## Hf3HgB4Bi [No. 156]
PBEsol results
net moment per formula unit: 0.00 μB

## Sr2InIrO6 [No. 12]
r2SCAN results
net moment per formula unit: 0.00 μB

## TiCo5Al4 [No. 123]
r2SCAN results
remark: doubtful; other calculations of this phase find no net moment
net moment per formula unit: 1.08 μB

## LiRuF6 [R-3]
LDA results
remark: other calculations of this phase find no net moment
net moment per formula unit: 3.00 μB

## U3BN [No. 63]
r2SCAN+rVV10 results
net moment per formula unit: 0.00 μB

## Y3GeTaCl5 [No. 119]
r2SCAN+rVV10 results
remark: the magnetic order is undecided
net moment per formula unit: 0.00 μB

## cubic strontium nickel molybdate
LAK results
remark: other calculations of this phase find no net moment
net moment per formula unit: 2.0 μB

## K3OsNb2O9 [No. 164]
r2SCAN results
net moment per formula unit: 0.00 μB

## MoWO4 [No. 123]
optB88-vdW results
remark: doubtful: a missing or small moment may come from starting with too little spin, or none
net moment per formula unit: 0.00 μB

## CaVO2H [P4/mmm]
HSE06 results
net moment per formula unit: 0.00 μB

## V2S3Te [No. 44]
PBE+D3(BJ) results
remark: another spin order may be lower
net moment per formula unit: 0.59 μB

## lithium chromium oxide [No. 160]
r2SCAN+rVV10 results
net moment per formula unit: 0.00 μB

## Co2Ni3Zn4 [No. 10]
r2SCAN results
net moment per formula unit: 0.00 μB

## Sc4Mo2C3O3 [No. 164]
r2SCAN results
net moment per formula unit: 0.00 μB

## Cs2NiSb2 [No. 63]
r2SCAN results
net moment per formula unit: 0.00 μB

## NiSnV2O8 [No. 12]
PBE results
remark: another spin order may be lower
net moment per formula unit: 2.00 μB

## RbTl2Cr3O12 [No. 147]
r2SCAN+rVV10 results
net moment per formula unit: 0.00 μB

## TiCoIrBe [F-43m]
r2SCAN results
net moment per formula unit: 0.00 μB

## LiAuTe4 [No. 13]
r2SCAN+rVV10 results
net moment per formula unit: 0.00 μB

## Ca7MgPd [No. 216]
r2SCAN results
remark: the magnetic order is undecided
net moment per formula unit: 0.34 μB

## Bi15Mg32TaO72 [No. 143]
r2SCAN results
net moment per formula unit: 0.00 μB

## Li3W2N5 [No. 80]
r2SCAN results
net moment per formula unit: 0.00 μB

## ThCr2Si2-type PrNi2As2
r2SCAN results
remark: 4f moments left out
net moment per formula unit: 0.00 μB

## fcc chromium dihydride
PBEsol results
remark: not the ground state
net moment per formula unit: 0.57 μB